| Compound | Space group | Theory | Result |
|---|---|---|---|
| Mn5Ti3O12 | P1 | r2SCAN+U | unit cell volume (20 atoms) 215.2 Å³ |
| Ca2OsO6 (calcium osmium oxide) | P-3, trigonal | DFT-HSE06 | cell volume V 107.2 Å³; number of formula units Z 1 |